First-principles data

Ag2LiNbS4 (#111) by PET-OMat-S (machine-learned potential) => volume of the unit cell 223.2 Å³, number of atoms in the cell 8
SnTe2 (#139) by optB88-vdW => volume of the unit cell 390.6 Å³, number of atoms in the cell 12
CoLuP (#62) by r2SCAN => volume of the unit cell (12 atoms) 178.6 Å³
C14H14PtO16 (P-1) by r²SCAN+rVV10 => volume of the unit cell 418.2 Å³, number of formula units Z 1, volume per atom 9.292 Å³